PBEsol, harmonic, at constant volume predicts that Ta4N5 (space group I4/m) has a vibrational heat capacity at 298 K from PBEsol harmonic phonon calculations of 165.6 J/(mol K). PBEsol, harmonic, at constant volume predicts that RhNiSr2 (space group R3m) has a vibrational heat capacity at 298 K from PBEsol harmonic phonon calculations of 96.4 J/(mol K). PBEsol, harmonic, at constant volume predicts that geikielite (magnesium titanate) (MgTiO3) (space group R-3) (element: Ti) has a vibrational heat capacity at 298 K from PBEsol harmonic phonon calculations of 92.0 J/(mol K). In the lab, MgTiO3 (R-3) shows a heat capacity of 91.5 J/(mol K) (298 K). PBEsol, harmonic, at constant volume gives Sc8Te (space group I4/mmm) a vibrational heat capacity at 298 K from PBEsol harmonic phonon calculations of 214.2 J/(mol K). PBEsol, harmonic, at constant volume predicts that CuLa4 (space group I4/m) has a vibrational heat capacity at 298 K from PBEsol harmonic phonon calculations of 123.5 J/(mol K). PBEsol, harmonic, at constant volume predicts that HZO (HfZrO4) (space group P-4m2) has a vibrational heat capacity at 298 K from PBEsol harmonic phonon calculations of 114.0 J/(mol K). PBEsol, harmonic, at constant volume gives K2Ca7 (space group P-3m1) a vibrational heat capacity at 298 K from PBEsol harmonic phonon calculations of 219.6 J/(mol K). PBEsol, harmonic, at constant volume predicts that AlSiTe3 (space group P-31m) has a vibrational heat capacity at 298 K from PBEsol harmonic phonon calculations of 115.5 J/(mol K). PBEsol, harmonic, at constant volume gives BeCo (space group Pm-3m) a vibrational heat capacity at 298 K from PBEsol harmonic phonon calculations of 38.2 J/(mol K). PBEsol, harmonic, at constant volume predicts that Pa3Te (space group Pm-3m) (at: R) has a vibrational heat capacity at 298 K from PBEsol harmonic phonon calculations of 97.2 J/(mol K). PBEsol, harmonic, at constant volume gives pyrochlore neodymium iridate (Nd2Ir2O7) a vibrational heat capacity at 298 K from PBEsol harmonic phonon calculations of 212 J/(mol K). PBEsol, harmonic, at constant volume predicts that ScTlS2 (space group P6_3/mmc) has a vibrational heat capacity at 298 K from PBEsol harmonic phonon calculations of 93.2 J/(mol K).